{"compound": "K2 Ni1 Se4 V1", "space_group": "No. 70", "method": "r²SCAN+rVV10", "Néel temperature [K]": 78, "T_ord (mean field) [K]": 100, "paramagnetic Curie temperature θp [K]": -87, "bandwidth of the spin-wave dispersion [meV]": 60, "largest spin-wave velocity [km/s]": 42, "magnon velocity (minimum) [km/s]": 26}
{"compound": "Ba1 Zn11", "space_group": "No. 141", "method": "r2SCAN", "⟨q_Bader⟩(Ba) [e]": 1.14, "⟨q_Bader⟩(Zn) [e]": -0.10}
{"compound": "ordered In0.125Al0.875N", "space_group": "No. 8", "method": "r2SCAN", "electron density-of-states effective mass [m_0]": 0.30, "NC (300 K) [cm^-3]": 4e+18, "CB1–CB2 separation [eV]": 1.48, "effective mass of holes [m_0]": 2.4, "mdh* [m_0]": 3.5, "NV (300 K) [cm^-3]": 1.6e+20}
{"compound": "Cu1 Li2 O4 Sc1", "space_group": "No. 119", "method": "r2SCAN", "average spin moment per Cu atom including induced moments [μ_B]": 1.05}
{"compound": "hcp Fe", "space_group": "P63/mmc", "system": "+2% uniaxial strain along [1-100]", "method": "HSE06", "DOS within ~0.2 eV of EF [states/eV per atom]": 0.827, "mean Fermi speed [10⁵ m/s]": 5.113, "E_strain [meV/atom]": 6.903, "uniaxial stress (+ tensile, − compressive) [GPa]": 10.97}
{"compound": "SrZr2F10", "space_group": "C2/c", "method": "r2SCAN", "E_above_hull [meV/atom]": 26, "E_coh per atom [eV/atom]": 5.78, "mass per unit volume [g cm⁻³]": 3.97}
{"compound": "defect chalcopyrite CdAl2Te4", "space_group": "No. 82", "system": "Te_i center", "method": "r²SCAN+rVV10 with HSE06 band edges", "remark": "further charges may be stable", "E(2+/+) - E_VBM [eV]": 0.64, "E_CBM - E(2+/+) [eV]": 1.94, "E(+/0) - E_VBM [eV]": 0.70, "E_CBM - E(+/0) [eV]": 1.88, "E(0/2-) - E_VBM [eV]": 2.18, "E_CBM - E(0/2-) [eV]": 0.39}
{"compound": "Ba1 Ga2 Zn1", "space_group": "No. 166", "method": "r2SCAN", "E_f [eV/atom]": -0.38}